Computed values

Formula	Symmetry	Method	Result
HfRu6Zn	P-6m2	r2SCAN	unit cell volume (Z = 1) 115.0 Å³; volume per atom 14.38 Å³
NaSr₃SbO₆	#167	r2SCAN+rVV10	unit cell volume (hexagonal axes) 949.1 Å³; number of formula units Z 6; volume per atom 14.38 Å³
L10 NiFe	-	SevenNet-0 (machine-learned potential)	unit cell volume 22.60 Å³; number of formula units Z 1
lithium aluminum iodide (LiAlI₄)	#82	r2SCAN	unit cell volume 496.1 Å³; number of formula units Z 2